With PBEsol, we obtain for Fe4Al3 (I4/mmm, no. 139) a current-weighted MFP at 300 K of 4.9 nm and an absolute value of the transport spin polarization of 0.0 %.
With PBEsol, we obtain for Heusler Cu2MnIn a current-weighted MFP at 300 K of 13 nm and a spin polarisation of the current towards the majority spin of 72 %.
Calculations on GdRh2B2C (I4/mmm, no. 139) with PBEsol yield a current-weighted MFP at 300 K of 8.1 nm and a spin polarisation of the current towards the majority spin of 8 %.